First-principles data

| formula | space group | method | NV (300 K) [per cm³] | valence-band separation Ev1 − Ev2 within the VBM spin channel [eV] | absolute energy difference between the majority- and minority-spin VBMs [eV] |
|---|---|---|---|---|---|
| Ca₂MnCl₆ (calcium manganese chloride) | Pnnm | r2SCAN+U+rVV10 | 6.7e+20 | 0.00 | 0.88 |
| Li4TiIrO6 | C2 | r2SCAN | 1.3e+20 | 0.26 | 0.18 |
| Fe₁₀OF₁₉ | Amm2 | r2SCAN+U | 5.6e+20 | 0.12 | 0.11 |
| (NH₄)₂MoF₆ | P-3m1 | r2SCAN+U+rVV10 | 8.2e+20 | 0.00 | 2.99 |